DFT results

r2SCAN+SOC gives orthorhombic ScSi₂ (scandium disilicide) [Cmcm] a unit-cell volume of 201.9 Å³ and a number of atoms in the cell of 12.